Computed values

- Zr2Rh2In (P4/mbm): DFT-r2SCAN spectral reflectance R(λ) at 450 nm 50 %, spectral reflectance R(λ) at 550 nm 53 %, spectral reflectance R(λ) at 633 nm 51 %, spectral reflectance R(λ) at 650 nm 50 %
- BaCaRh2Si2 (P4mm, No. 99): r²SCAN+rVV10 spectral reflectance R(λ) at 450 nm 36 %, spectral reflectance R(λ) at 550 nm 44 %, spectral reflectance R(λ) at 633 nm 48 %, spectral reflectance R(λ) at 650 nm 49 %